DFT results

Crystal	Space group	Method	Result
Ba2AuAl7	P4mm	DFT (r2SCAN)	unscreened Drude plasma energy 3.85 eV; lowest principal unscreened plasma frequency 3.07 eV; lowest plasmon excitation energy 12.00 eV; plasmonic FOM (−Re ε/Im ε) at 633 nm 0.02; fraction of incident sunlight absorbed by an opaque specimen 40 %; T_vis of a 10 nm film 19 %
CuZnSb2	Amm2	DFT (r2SCAN)	unscreened Drude plasma energy 6.87 eV; lowest principal unscreened plasma frequency 2.12 eV; lowest plasmon excitation energy 14.51 eV; plasmonic FOM (−Re ε/Im ε) at 633 nm 0.49; fraction of incident sunlight absorbed by an opaque specimen 36 %
MnRh5In4	P4/mmm	DFT (r2SCAN)	unscreened Drude plasma energy 4.01 eV; lowest principal unscreened plasma frequency 3.53 eV; lowest plasmon excitation energy 12.71 eV; plasmonic FOM (−Re ε/Im ε) at 633 nm 0.09; fraction of incident sunlight absorbed by an opaque specimen 45 %; T_vis of a 10 nm film 29 %
CrMnCoSi	F-43m	DFT (r2SCAN)	unscreened Drude plasma energy 1.75 eV; lowest plasmon excitation energy 20.11 eV; fraction of incident sunlight absorbed by an opaque specimen 52 %; T_vis of a 10 nm film 22 %; mean interband ε″ (800–2500 nm) 15